With r2SCAN with spin–orbit coupling, we obtain for ScWN3 [P21/m] a valence-band spin splitting Δv of 0.00 meV, an α (VB spin splitting) of 0.00 eV Å, an energy separation of the spin-split conduction bands of 0.00 meV and a k-linear conduction-band spin-splitting coefficient of 0.00 eV Å.
With DFT (r2SCAN), we obtain for Ga1 H1 O5 S1 [C2/c] an avg. Bader vol. (Ga) of 6.8 Å^3, an avg. Bader vol. (H) of 1.8 Å^3, an avg. Bader vol. (S) of 3.3 Å^3 and an avg. Bader vol. (O) of 13.9 Å^3.
Calculations on P1 Si1 [P4_2/m] with time-dependent r2SCAN yield a main EELS peak energy (TDDFT) of 17.1 eV.
With r2SCAN shifted to the HSE06 gap, we obtain for Ba1 Cu4 O16 Sr1 V4 [I-42d] a zero-frequency electronic refractive index of 2.07, an electronic dielectric constant of 4.28, a refractive index at 589 nm of 2.13, an optical anisotropy Δn in the long-wavelength limit of 0.004, a birefringence value (Δn) at λ = 589 nm of 0.001 and a constringence of 24.